r2SCAN+U, with HSE06's ε∞ gives MgMnTi₂O₆ (magnesium manganese titanium oxide) in R3, #146 a highest zone-centre phonon wavenumber with the longitudinal-optical (LO) correction of 791 1/cm and a greatest of the three principal refractive indices of 2.22.